When K2PdHg2Cl8 [C2/m] (+1.5% biaxial strain in the (100) plane) is calculated with LDA (remark: doubtful: it relaxed to a cell whose proportions differ from the given one's by over 8%), the electron effective mass is 1.87 m_e. When LaAg3(CN)6·3H2O [P63/mcm] is calculated with r2SCAN+rVV10, the electron effective mass is 0.56 m_e.